First-principles data

Pb₂Sc₇N₆ (P-6m2) | r2SCAN+rVV10 | total spin moment 0.00 μB/formula unit
Zr₂Co (I4/mcm) | optB88-vdW | total magnetic moment per formula unit 0.00 μB
Mg3NiPt2Sn3 (P3m1) | DFT-r2SCAN | total magnetic moment per formula unit 0.00 μB
Sc₃ZrN₄ (R-3m) | DFT-r2SCAN | net magnetic moment 0.00 μB per formula unit
LaGd3S6 (P3m1) | DFT-PBE (remark: another spin order may be lower) | total magnetic moment 21.0 μB per formula unit
Fe6Ga2N (Fm-3m) | vdW-DF-cx (remark: other calculations of this phase find no net moment) | total magnetic moment per formula unit 9.77 μB
strontium peroxide (C2/c) | DFT-r2SCAN | magnetic moment 0.00 μB per formula unit
cesium plutonyl chloride (C2/m) | TASK | total spin moment per formula unit 2.00 μB
AlGe (P-1) | DFT-r2SCAN | net moment 0.00 μB/formula unit
Te₃I (C2/m) | rev-vdW-DF2 | total spin moment per formula unit 0.00 μB
LaCuAl₃ (I4mm) | DFT-r2SCAN | net magnetic moment 0.00 μB per formula unit
Li₅InS₄ (P2₁/m) | r2SCANh | net magnetic moment per f.u. 0.00 μ_B
Ti₂AgIn (P4/mmm) | HISS (remark: another spin order may be lower) | total magnetic moment 2.01 μB per formula unit
Ir₂SnSb (Pmmn) | DFT-r2SCAN | total spin moment 0.00 μB/formula unit
MnBeSi (P4/nmm) | r2SCAN+rVV10 | total magnetic moment per formula unit 0.00 μB
ZnBe₂Se₃ (Cc) | DFT-r2SCAN | total spin moment 0.00 μB/formula unit
BiInTe₂ (R-3m) | DFT-HSE06 | magnetic moment per formula unit 0.00 μB
Mg₂CrRh₉ (P4/mmm) | DFT-r2SCAN | magnetic moment 0.00 μB/formula unit
ScHfCoCu (F-43m) | DFT-r2SCAN | magnetic moment 0.38 μB/formula unit
Ru2CoCu5 (P3m1) | vdW-DF-C09 (remark: another spin order may be lower) | net moment per formula unit 1.22 μB
sodium cobalt oxide (Pmmn) | LDA+U (remark: doubtful; another spin order may be lower) | magnetic moment per formula unit 2.0 μB
AgCuPdO₄ (Imma) | DFT-r2SCAN | total magnetic moment 0.05 μB per formula unit
ZnBe₂Te₃ (Cc) | DFT-r2SCAN | magnetic moment 0.00 μB per formula unit
L21 Ni₂MnGa | DFT-PBE | magnetic moment per formula unit 4.15 μB
Li₂CaHfO₄ (I-4m2) | DFT-PBEsol | M_tot 0.00 μB per formula unit
LiCaCd (Cmcm) | DFT-r2SCAN | magnetic moment 0.00 μB/formula unit
Ag₅Co₃F₁₄ (R-3m) | DFT-r2SCAN (remark: the magnetic order is undecided) | magnetic moment 4.00 μB per formula unit
TiNb₂C₃ (C2/m) | DFT-r2SCAN | net magnetic moment per f.u. 0.00 μ_B
Th3O4Se2 (I4/mmm) | DFT-r2SCAN | net moment per formula unit 0.00 μB
defect chalcopyrite zinc indium selenide | DFT-r2SCAN | net moment per formula unit 0.00 μB
K₂LiFeH₆ (Fm-3m) | DFT-r2SCAN | magnetic moment per formula unit 0.00 μB
Cs₂Rb₂IrO₄ (C2/m) | DFT-r2SCAN | M_tot 0.00 μB per formula unit